{"formula": "LaRhGa3", "sg": "Cmcm", "xc": "DFT (r2SCAN)", "volume of the unit cell [Å³]": 389.0, "number of formula units Z": 4}
{"formula": "ordered Ge0.5Si0.5O2", "sg": "P21", "xc": "SevenNet-0 (machine-learned potential)", "volume of the unit cell [Å³]": 194.2, "number of atoms in the cell": 12, "volume per atom [Å³]": 16.19}
{"formula": "MnS4", "sg": "P1", "xc": "DFT-PBE", "volume of the unit cell [Å³]": 565.4, "number of atoms in the cell": 20}
{"formula": "TiWO5", "sg": "Cmcm", "xc": "r²SCAN+U", "volume of the unit cell (Z = 4) [Å³]": 474.3}